Simulation summary

fluorite-type SrCl2 (Fm-3m)
functional: r2SCAN meta-GGA
unit cell volume (12 atoms): 342.1 Å³